First-principles data

Q: What does B3LYP give for rhombohedral B4C (R-3m) (remark: of the electrons alone, at long wavelengths)?
A: The refractive index n is 2.67 and the double refraction is 0.261.
Experiment gives it a refractive index of 3.231 (trigonal, at 589 nm).